Calculated properties

crystal; symmetry; method; volume [Å³ per atom]
Rb2EuMgSb2; P-4m2; r²SCAN+rVV10; 38
ReBaF₆; R3̄m; DFT-PBEsol; 15
AlNiCoTi; F4̄3m; OFR2; 12
AlPt₂Ti; Fm3̄m; HSEsol; 15
Hf₂SbS; R3m; r²SCAN+rVV10; 20
EuSr₂S₃; P3̄m1; r²SCAN+rVV10; 27
Y₅C; R3̄m; DFT-r2SCAN; 28
Ti₃Zn₂O₈; C2/m; DFT-r2SCAN; 11